With DFT-r2SCAN, we obtain for Rb2SrCdF6 in Fm-3m an energy above hull (E_hull) of 42 meV/atom, an atomisation energy per atom of 4.13 eV atom⁻¹ and a density ρ of 4.23 g/cc.